Simulation summary

Ni5Si2P3 (space group Pbca, #61) by DFT-r2SCAN => energy above hull 32 meV/atom, cohesive energy 4.73 eV/atom, states at Fermi level 0.29 per eV per atom, unenhanced Sommerfeld coefficient 6.9 mJ/(mol K²), density 5.99 g/cm³